Crystal & Space group & Method & DOS within ~0.4 eV of E$_F$ [states/eV per atom] \\
\hline
Al$_6$N$_2$P$_2$SbAs & P1, no. 1 & r2SCAN & 0.047 \\